{"compound": "Sc4Ag4AlIn3", "space_group": "Imm2", "method": "PET-OMat-S (machine-learned potential)", "Voigt–Reuss–Hill shear modulus [GPa]": 35.71, "VRH-averaged elastic modulus E [GPa]": 92.24, "highest Gamma-point phonon wavenumber of the calculated cell [1/cm]": 263.6, "mixing enthalpy with respect to P-6m2 ScAgIn and P-6m2 ScAgAl [meV per atom]": 3.807, "Poisson's ratio from the Hill-averaged bulk and shear moduli": 0.292, "polycrystalline longitudinal sound velocity [km s⁻¹]": 4.298}
{"compound": "Al4CuInY", "space_group": "No. 123", "method": "SevenNet-l3i5 (machine-learned potential)", "Voigt–Reuss–Hill shear modulus [GPa]": 25.33, "VRH-averaged elastic modulus E [GPa]": 68.84, "elastic modulus C11 [GPa]": 117.3, "elastic modulus C12 [GPa]": 62.39, "elastic modulus C13 [GPa]": 64.83, "elastic modulus C33 [GPa]": 111.3}